[r²SCAN] Co1 Mo2 Ni1 Pt3 (space group P63/mmc): total spin moment per formula unit = 1.79 μB
[r2SCAN+rVV10] Al8As6S3 (space group Cmc21): net moment per formula unit = 0.00 μB